hexagonal Cr₂GaC (No. 194) by DFT (r2SCAN) => phonon entropy Sph(50 K) 4.8 J/(mol K), phonon entropy Sph(100 K) 22.0 J/(mol K), phonon entropy Sph(200 K) 58.8 J/(mol K), phonon entropy Sph(298 K) 88.4 J/(mol K), phonon entropy Sph(600 K) 149.6 J/(mol K), phonon entropy Sph(1000 K) 198.4 J/(mol K)
tetragonal CaLa₂Sc (No. 123) by DFT (r2SCAN) => hull distance 76 meV per atom, crystal binding energy relative to isolated atoms 3.42 eV atom⁻¹, N(EF) 1.18 per eV per atom, bare Sommerfeld coefficient 11.12 mJ/(mol K²), mass per unit volume 4.17 g cm⁻³
trigonal TlPt₂S₃ (No. 164) by DFT (r2SCAN) => constant-volume heat capacity (Cv, 50 K) 49.8 J/(mol K), constant-volume heat capacity (Cv, 100 K) 82.8 J/(mol K), constant-volume heat capacity (Cv, 200 K) 121.8 J/(mol K), constant-volume heat capacity (Cv, 298 K) 135.6 J/(mol K), constant-volume heat capacity (Cv, 600 K) 145.8 J/(mol K), constant-volume heat capacity (Cv, 1000 K) 148.2 J/(mol K)
ZrNb2Sb (Cmcm) by DFT (r2SCAN) => hull distance 4 meV per atom, crystal binding energy relative to isolated atoms 5.74 eV atom⁻¹, N(EF) 0.59 per eV per atom, bare Sommerfeld coefficient 5.60 mJ/(mol K²), mass per unit volume 8.15 g cm⁻³, DFT+SOC formation energy -0.466 eV atom⁻¹
cubic Y₄PdAg (No. 216) by DFT (r2SCAN) => hull distance 3 meV per atom, crystal binding energy relative to isolated atoms 4.33 eV atom⁻¹, N(EF) 0.84 per eV per atom, bare Sommerfeld coefficient 11.88 mJ/(mol K²), mass per unit volume 6.05 g cm⁻³
trigonal Rb₃Ag₂CrBr₉ (No. 164) by r²SCAN+U+rVV10 => hull distance 25 meV per atom, N(EF) 0.16 per eV per atom, bare Sommerfeld coefficient 5.5 mJ/(mol K²), mass per unit volume 4.59 g cm⁻³
CuAuSn3 (P-1) by DFT (r2SCAN) => hull distance 119 meV per atom, crystal binding energy relative to isolated atoms 3.36 eV atom⁻¹, N(EF) 0.41 per eV per atom, bare Sommerfeld coefficient 4.85 mJ/(mol K²), mass per unit volume 9.45 g cm⁻³, DFT+SOC formation energy 0.059 eV atom⁻¹
TiBr2I (Ama2) by PBEsol+DMFT => Sommerfeld coefficient 23.736 mJ/(mol K²)